Calculated properties

CrFe5Pd2 (space group I4/mmm)
functional: GGA-PBEsol
remark: doubtful
cell volume (Z = 2): 189.2 Å³

Ni3Sn2Bi2 (space group C2/m, No. 12)
functional: PET-OMat-S (machine-learned potential)
cell volume (Z = 2): 276.8 Å³

Fe5CoTe6 (space group R-3, No. 148)
functional: HSE06
cell volume (hexagonal axes, 36 atoms): 772.0 Å³

BiGaO3 (space group I4/mcm, No. 140)
functional: SevenNet-0 (machine-learned potential)
cell volume (20 atoms): 236.7 Å³
volume per atom: 11.84 Å³

RbTe4 (space group P2_1/c, No. 14)
functional: r2SCAN+rVV10
cell volume (Z = 4): 796.8 Å³

TaNb5C4 (space group C2/m, No. 12)
functional: r²SCAN
cell volume: 260.8 Å³
number of formula units Z: 2

Mg2SiTe4 (space group I-42m, No. 121)
functional: GAM
cell volume: 511.9 Å³
number of formula units Z: 2
volume per atom: 36.56 Å³

Cs2LiLaI6 (space group Fm-3m, No. 225)
functional: vdW-DF3-opt1
cell volume (Z = 4): 1721 Å³